FLaPRu in P4/nmm, #129 by r²SCAN (remark: metallic, and in good metals electrons carry most of the heat) -> bulk-to-shear modulus ratio 1.90, longitudinal wave velocity 5.62 km/s, speed of sound (transverse waves) 3.12 km/s, average elastic wave velocity v_m 3.48 km/s, Debye temperature θ_D 402 K, κ_min 0.99 W/(m·K)
MnFe2O5 in Pnnm by r²SCAN+U -> ρ 4.09 g/cc, formation energy with respect to competing phases 101 meV/atom
Mg-Pd-Au compound Mg₂Pd₄Au₃ in C2/m, #12 by r²SCAN -> Mg–Pd nearest-neighbor distance 2.77 Å, nearest-neighbour Au–Au distance 2.80 Å, Pd–Au nearest-neighbor distance 2.80 Å
C₂H₁₀N₂S₄W in P2₁2₁2₁, #19 by r²SCAN+rVV10 -> N 2p PDOS per atom integrated over occupied states 3.9, DOS-weighted average of E − E_VBM over occupied N 2p states -8.48 eV, H 1s PDOS per atom integrated over occupied states 0.6, DOS-weighted average of E − E_VBM over occupied H 1s states -7.24 eV, W 5d PDOS per atom integrated over occupied states 4.6, DOS-weighted average of E − E_VBM over occupied W 5d states -2.91 eV
Ca-La-Zn compound CaLaZn₄ in Imm2, #44 by r²SCAN -> average volume of calcium atoms by Bader partitioning 14.8 Å³, average volume of lanthanum atoms by Bader partitioning 24.2 Å³, average volume of zinc atoms by Bader partitioning 22.6 Å³
C16H22Br6F2N2Sn in P-1 by vdW-DF2 -> heat of formation -0.4 eV per atom
CsLaSnSe₃ (cesium lanthanum tin selenide) in P2₁/m, #11 by r²SCAN+rVV10 -> average volume of cesium atoms by Bader partitioning 39.3 Å³, average volume of lanthanum atoms by Bader partitioning 22.2 Å³, average volume of tin atoms by Bader partitioning 25.9 Å³, average volume of selenium atoms by Bader partitioning 40.9 Å³
Ba₅Mo₂N₇ (barium molybdenum nitride) in P-1, #2 by r²SCAN -> bulk modulus K 62 GPa
HfTaCoSi₂ (hafnium tantalum cobalt silicide) in I-4m2, #119 by GGA-PBEsol -> frequency of the lowest Γ-point optical mode (negative values denote imaginary frequencies) -105.7 cm⁻¹
CMoN₅Ti₅ in P3m1, #156 by r²SCAN -> ρ 5.971 g/cc, mean nearest-neighbour (NN) spacing 2.115 Å, a 3.003 Å, lattice constant c 14.86 Å, average nearest-neighbor distance at the 6-coordinate Mo site 2.185 Å
LiY₂Si₂ (lithium yttrium silicide) in P4/mbm, #127 by r²SCAN -> average Li Bader charge 0.85 e, average Y Bader charge 1.47 e, average Si Bader charge -1.89 e
Cu₆TiWS₈ (copper titanium tungsten sulfide) in F-43m, #216 by r²SCAN+rVV10 -> calculated E_g 1.4 eV
amorphous Hf42Si31Zr27 oxide by r²SCAN+rVV10 (remark: a learned potential made the glass) -> mass density 6.143 g/cc, E 117.197 GPa, avg. CN of cations 5.615, mean nearest-neighbour bond distance 2.006 Å, ΔE_form -3.441 eV per atom
Pt-Ni compound PtNi₄ in I4/mmm, #139 by HSE -> average DOS within approximately ±0.2 eV of the Fermi level 0.368 states/eV per atom, spin polarisation near the Fermi level -41.91 %, largest local magnetic moment (spin contribution) 1.102 μB
spinel tritin tetranitride, substitutional niobium on the tin site (Nb_{Sn}), site 8a at 0.12 0.12 0.12 by DD-RSH-CAM -> E(+/0) - E_VBM 1.66 eV, donor ionization energy (+/0) 0.00 eV
CoO₁₄S₂Te₂Y₂ in P-1, #2 by r²SCAN+U -> average self-force constant of Y 218 N/m, average self-force constant of Co 191 N/m, average self-force constant of Te 488 N/m, average self-force constant of S 1231 N/m, average self-force constant of O 302 N/m